When Si3As4 in P-43m is calculated with PET-OMat-S (machine-learned potential), the unit cell volume (Z = 1) is 154.7 Å³ and the volume per atom is 22.10 Å³.
We ran hybrid DFT (HSE06) on Pb2SSnTe2 in Cm, no. 8 and found that its unit cell volume is 378.6 Å³, its number of formula units Z is 2 and its volume per atom is 31.55 Å³.
When Ti3B16O6N16 in P-3 is calculated with DFT (r2SCAN), the unit cell volume is 409.6 Å³ and the number of atoms in the cell is 41.
We ran DFT (PBE) on CSi3 in P3m1, no. 156 and found that its unit cell volume is 59.22 Å³, its number of atoms in the cell is 4 and its volume per atom is 14.80 Å³.